crystal & symmetry & functional & result \\
\hline
Y$_5$Ge$_3$C & P6$_3$/mcm & r2SCAN & plasma frequency 1.89 eV; rms Fermi velocity 2.09 ×10⁵ m/s; resistivity times mean free path 31.5 ×10⁻¹⁶ Ω m²; lowest plasma frequency 1.11 eV; highest plasma frequency 2.88 eV; resistivity times mean free path along best axis 14.7 ×10⁻¹⁶ Ω m² \\
CaAg$_2$Sn & Fm$\bar{3}$m & r2SCAN & plasma frequency 4.88 eV; rms Fermi velocity 9.67 ×10⁵ m/s; resistivity times mean free path 20.5 ×10⁻¹⁶ Ω m² \\
LaPd$_5$Sn$_2$ & Immm & r2SCAN & plasma frequency 3.59 eV; rms Fermi velocity 3.99 ×10⁵ m/s; resistivity times mean free path 17.4 ×10⁻¹⁶ Ω m²; lowest plasma frequency 3.08 eV; highest plasma frequency 3.91 eV; resistivity times mean free path along best axis 14.0 ×10⁻¹⁶ Ω m² \\
CeTcMnSi$_2$ & I$\bar{4}$m2 & r2SCAN & plasma frequency 2.27 eV; rms Fermi velocity 2.61 ×10⁵ m/s; resistivity times mean free path 28.4 ×10⁻¹⁶ Ω m²; spin polarisation of current -13 % \\
Ca$_4$PtCu$_3$ & Pmm2 & r2SCAN & plasma frequency 4.04 eV; rms Fermi velocity 6.11 ×10⁵ m/s; resistivity times mean free path 19.5 ×10⁻¹⁶ Ω m²; lowest plasma frequency 2.81 eV; highest plasma frequency 5.17 eV; resistivity times mean free path along best axis 12.3 ×10⁻¹⁶ Ω m² \\
La8CoRh3 & R-3m & r2SCAN & plasma frequency 2.88 eV; rms Fermi velocity 3.36 ×10⁵ m/s; resistivity times mean free path 21.6 ×10⁻¹⁶ Ω m²; lowest plasma frequency 2.47 eV; highest plasma frequency 3.06 eV; resistivity times mean free path along best axis 19.5 ×10⁻¹⁶ Ω m² \\
CaAu$_3$Sn$_3$ & P2$_1$/m & r2SCAN & plasma frequency 3.58 eV; rms Fermi velocity 5.60 ×10⁵ m/s; resistivity times mean free path 23.1 ×10⁻¹⁶ Ω m²; lowest plasma frequency 2.90 eV; highest plasma frequency 4.03 eV; resistivity times mean free path along best axis 18.8 ×10⁻¹⁶ Ω m² \\
La2Au4GeBi & P-3m1 & r2SCAN & plasma frequency 3.42 eV; rms Fermi velocity 5.20 ×10⁵ m/s; resistivity times mean free path 23.5 ×10⁻¹⁶ Ω m²; lowest plasma frequency 2.59 eV; highest plasma frequency 3.77 eV; resistivity times mean free path along best axis 19.9 ×10⁻¹⁶ Ω m² \\